* phase II Na2O4S: r2SCAN electron DOS effective mass 0.53 mₑ, conduction-band effective DOS at 300 K 9.6e+18 cm⁻³, CB1–CB2 separation 1.46 eV, effective mass of a hole (m*h) 8.0 mₑ, hole density-of-states effective mass 11 mₑ, hole effective density of states (Nv) at 300 K 9.6e+20 cm⁻³
* amorphous Al53Ti47 oxide: r²SCAN+rVV10 (remark: a learned potential made the glass) density 3.53 g/cc
* tetragonal Cd4F6O (#137), T/K = 300: r2SCAN 3rd-order/2nd-order force ratio in percent for thermal displacements with classical statistics 22, 4ph percentage of the scattering rate of heat-carrying modes 10, percentage contribution of tunneling to thermal conductivity 18
* orthorhombic Ag7Pd5Sr (#44): r2SCAN Vzz(Sr) -0.28 ×10²¹ V/m², ηQ(Sr) 0.74, Sr quadrupolar coupling magnitude 2.10 MHz, highest NQR transition frequency for Sr 0.334 MHz
* monoclinic Cl5FeKLi (#15): r²SCAN+U+rVV10 Néel point 8.6 K, T_ord (mean field) 12 K, Curie-Weiss temperature θCW -9.5 K, total magnon bandwidth W_mag 1.3 meV, largest spin-wave velocity 0.94 km/s, spin-wave velocity along the slowest direction 0.32 km/s
* orthorhombic O4VY(001) slab (#63), half a plane of Y termination above O: r2SCAN surface energy per unit area 1.0 J/m^2
* AlB2-type ZrB2 (P6/mmm), +3% shear strain between [0001] and [1-100]: HSE06 computed energy gap 0.0 eV
* tetragonal CaCo2Si2 (#139): the RPA on a reaction (on r²SCAN's orbitals) energy released on reaction with solid S (RPA) 4.22 eV per S atom
* hexagonal Ir3Sc2Si (#194): r2SCAN average partial charge on scandium by Bader partitioning 1.63 e, average partial charge on iridium by Bader partitioning -1.40 e, average partial charge on silicon by Bader partitioning 0.94 e
* orthorhombic AlBiS5Sr2 (#36), T/K = 600: r2SCAN grain-interior phonon thermal conductivity parallel to a at 100 nm grain size 1.3 W/(m K), κL ∥ b (within one 100 nm grain) 0.48 W/(m K), single-grain lattice thermal conductivity κl (c axis, 100 nm grain) 0.50 W/(m K)
* monoclinic BrHK2O (#11), Br antisite on the O site: r²SCAN with HSE06 band edges zero-phonon line (ZPL) for hole capture at q = 0 3.34 eV, reorganisation energy λ for hole capture by a centre of charge 0 3.16 eV
* triclinic Na2Mg(SO4)2·16H2O (#2): r²SCAN+rVV10 electron DOS effective mass 0.55 mₑ, conduction-band effective DOS at 300 K 1e+19 cm⁻³, CB1–CB2 separation 0.56 eV, hole density-of-states effective mass 29 mₑ, hole effective density of states (Nv) at 300 K 3.9e+21 cm⁻³, splitting of the top two valence bands 0.00 eV
* tetragonal Sn2Ti (#140): r2SCAN unit-cell edge length a 6.900 Å, unit-cell edge length c 5.798 Å, density 6.865 g/cc, nearest-neighbor distance averaged over all atoms 2.888 Å, avg. distance from Ti to its 10 NNs 2.890 Å
* orthorhombic Ba4CoNbO8 (#65), T/K = 600: r²SCAN+U grain-interior phonon thermal conductivity parallel to a at 100 nm grain size 2.0 W/(m K), κL ∥ b (within one 100 nm grain) 1.5 W/(m K), single-grain lattice thermal conductivity κl (c axis, 100 nm grain) 1.9 W/(m K)
* tetragonal Bi8Ni3Y4 (#115): r²SCAN+rVV10 CIELAB lightness L* 75, CIE 1976 a* coordinate -1, b* (CIELAB color) 2, C*ab 2
* monoclinic Li3O6SbZn2 (#12), Al at the Zn position, in the growth environment that most promotes this defect: r²SCAN with HSE06 band edges (remark: further charges may be stable) defect formation energy at mid-gap -0.04 eV
* tetragonal AuIn2Y (#139): r2SCAN density of states at the Fermi level with spin-orbit coupling 0.34 per eV per atom
* delafossite CuEuO2, 151Eu Mössbauer resonance: r2SCAN Eu Mössbauer isomer shift with respect to EuF3 0.0 mm/s
* TaCrB4 (P6/mmm): r2SCAN ΔEf -0.6 eV/atom
* monoclinic Ag3Al2Ga2 (#12): r2SCAN Ag 4d partial density of states at the Fermi level per eV per Ag atom 0.042, Ga 4s partial density of states at the Fermi level per eV per Ga atom 0.052, Ga 4p partial density of states at the Fermi level per eV per Ga atom 0.23, Al 3p partial density of states at the Fermi level per eV per Al atom 0.25
* tetragonal GaNbO6Sr2 (#87), Li at the Sr position: HSE06 transition level (+1/-1) above Ev 0.63 eV, transition level (+1/-1) below Ec 4.33 eV
* monoclinic RhSr2Zn (#11): r2SCAN ΔEf -0.3 eV/atom
* Cu2WO6 (P21): r2SCAN V/N 11 Å^3/atom
* Mg2La2Ag2Si3Ge (C2): r2SCAN softest optical mode frequency at q = 0 (negative if unstable) 77.28 cm^-1